First-principles data

## BeCd₂Mg₃Se₆ (#156)
SG4 results
directionally averaged hole effective mass (harmonic mean): 0.400 mₑ
G_VRH: 13.91 GPa
Hill-averaged Young's modulus: 38.29 GPa
C11: 66.98 GPa
C12: 42.25 GPa

## PtCu3Au2 (Cmmm)
r²SCAN results
calculated band-gap energy: 0.00 eV

## Co₂Ca₂P₂N (#12)
r²SCAN results
magnetization M: 0.24 Bohr magnetons per atom

## Pd₆FeY (#123)
r²SCAN results
volume per atom: 15.8 Å³ per atom

## TiCu₂S₃ (#9)
N12 results
remark: doubtful: it includes the strain energy of another functional's geometry
heat of formation: -0.66 eV/atom

## Ta₃NaO₈ (#72), W(Ta) center, site 8j at 0.24 0.26 0
HSE06 results
(+1/0) level relative to the valence band maximum: 3.20 eV
(+1/0) level's depth below the conduction band minimum: 1.03 eV

## CaAg2Ge2 (I4/mmm)
phonons alone in r2SCAN, at 300 K results
electron mean free path λ at 300 K (r2SCAN, with any SOC correction): 13.8 nm
electron-phonon resistivity ρ_e-ph at T = 300 K: 11.67 μΩ-cm

## BaBiO2(NO3) (Cm)
r²SCAN results
formation energy relative to the convex hull: 0.0 meV atom⁻¹
E_coh: 4.40 eV/atom
density: 5.50 g/cm^3
ΔE_f with SOC: -1.439 eV/atom

## GaEr₃S₆ (#36)
HSE06 results
heat of formation: -1.94 eV/atom

## ScAgP₂S₆ (#163)
GW (G0W0 from r2SCAN) results
calculated band-gap energy: 3.31 eV

## CoNi3Ga4 (I4/mmm)
r2SCAN + SOC results
orbital contribution to the Co magnetic moment with spins oriented along the c axis: 0.045 μ_B
cobalt orbital moment m_orb for S ∥ a: 0.048 μ_B

## IrZrLa₂As₂O₂ (#115)
r²SCAN results
calculated band-gap energy: 0.00 eV

## ScAuSe₂ (#166)
r²SCAN results
volume per atom: 26.1 Å³ per atom

## WSr₃N₄ (#31)
r²SCAN results
modulus of rigidity: 17.4 GPa
Young's modulus (Y): 48.7 GPa
Poisson's ratio (μ): 0.40
density: 5.38 g/cm^3
B: 74.0 GPa
universal anisotropy: 5.3

## Ga₂Pt₄Ca (#139), (211)-oriented surface
r²SCAN results
γ_surf: 1.01 J/m²

## antiperovskite AlSc₃C
HSE06 + SOC results
intrinsic charge-carrier density (n_i, 300 K): 1.4e+20 cm⁻³
intrinsic charge-carrier density (n_i, 600 K): 1.9e+20 cm⁻³
intrinsic charge-carrier density (n_i, 900 K): 2.6e+20 cm⁻³